r2SCAN run on Co3In4 in R-3m finished: density = 8.82 g/cm3
r2SCAN+rVV10 run on amorphous Hf89Ta11 oxide (remark: a learned potential made the glass) finished: density = 9.351 g/cm3, Young's modulus (Y) = 142.653 GPa, average cation coordination number = 6.406, mean bond distance = 2.097 Å, energy of formation = -3.637 eV atom⁻¹
r2SCAN run on Pu(BH4)3 in Fm-3c finished: density = 2.66 g/cm3
r2SCAN run on La3TlZn2 in P-3m1 finished: density = 7.354 g/cm3, average nearest-neighbour interatomic distance = 3.270 Å, a-axis lattice constant = 5.413 Å, unit-cell edge length c = 6.691 Å, average distance d_avg from Tl to the 8 nearest atoms = 3.359 Å, average distance d_avg from Zn to the 8 nearest atoms = 3.310 Å
r2SCAN run on Cs2Rb2KNa3S4 in Fmm2 finished: density = 3.034 g/cm3, average nearest-neighbour interatomic distance = 3.052 Å, a-axis lattice constant = 9.719 Å, b lattice parameter = 9.737 Å, unit-cell edge length c = 15.57 Å, average distance d_avg from Na to the 4 nearest atoms = 2.876 Å
r2SCAN+rVV10 run on GeSi13C14 in Pmm2 finished: density = 3.45 g/cm3, ΔE vs. competing phases = 26 meV atom⁻¹, cohesive energy (E_coh) = 6.51 eV atom⁻¹
r2SCAN+rVV10 run on NaMnCl4 in C2/c finished: density = 2.60 g/cm3, ΔE vs. competing phases = 10 meV atom⁻¹, cohesive energy (E_coh) = 3.29 eV atom⁻¹
r2SCAN+rVV10 run on amorphous HfO2–TiO2–SiO2 (58 mol% HfO2, 33 mol% TiO2, 9 mol% SiO2) (remark: a learned potential made the glass) finished: density = 7.044 g/cm3, Young's modulus (Y) = 130.808 GPa, average cation coordination number = 5.940, mean bond distance = 2.023 Å, energy of formation = -3.512 eV atom⁻¹
r2SCAN run on HgCdSeS in R3m finished: density = 6.42 g/cm3, ΔE vs. competing phases = 28 meV atom⁻¹, cohesive energy (E_coh) = 2.26 eV atom⁻¹
r2SCAN run on SrMo2Si2C in P4/mmm finished: density = 5.81 g/cm3, ΔE vs. competing phases = 71 meV atom⁻¹, cohesive energy (E_coh) = 5.31 eV atom⁻¹, D(E_F) = 0.41 per eV per atom
r2SCAN+rVV10 run on ZnVTe2 in C2 finished: density = 5.22 g/cm3, ΔE vs. competing phases = 260 meV atom⁻¹, cohesive energy (E_coh) = 3.21 eV atom⁻¹
HSE06 run on MgZn3Bi2Sb2N8 in P1 finished: density = 7.034 g/cm3, average nearest-neighbour interatomic distance = 2.042 Å, a-axis lattice constant = 5.484 Å, b lattice parameter = 5.751 Å, unit-cell edge length c = 7.440 Å, average distance d_avg from Mg to the 4 nearest atoms = 2.118 Å